{"formula": "H7LiMg2Ru", "sg": "P63/mmc, No. 194", "case": "vacant magnesium site, chemical potential limit: equilibrium with host decomposition phases", "xc": "r2SCAN with HSE06 band edges", "remark": "further charges may be stable", "formation energy with Fermi level in mid gap [eV]": 2.43}